DFT results

compound & symmetry & system & functional & result \\
\hline
Nb-Co-Al compound Nb$_{2}$Co$_{3}$Al & No. 194 & (11$\bar{2}$3) facet & DFT-r2SCAN & E$_{surf}$ 2.6 J m-2 \\
C12H18CuN4O4 & P21 & - & r2SCAN+rVV10 & computed VBM–CBM gap 1.6 eV \\